Simulation summary

rhombohedral Cl₆KLi₂Sb (space group R-3, rhombohedral) | r2SCAN+rVV10 | highest NQR line (Cl): 8.74 MHz
cubic CaNpO₆Rb₂ (space group Fm-3m, cubic) | r2SCAN | highest NQR line (O): 0.742 MHz
cubic AlCl₆LiRb₂ (space group Fm-3m, cubic) | r2SCAN+rVV10 | highest NQR line (Cl): 11.6 MHz
YScAs2 (space group R-3m) | r2SCAN | highest NQR line (As): 0.503 MHz
tetragonal Al₂FePdPt₂Ti₂ (space group P-4m2, tetragonal) | r2SCAN | highest NQR line (Al): 0.228 MHz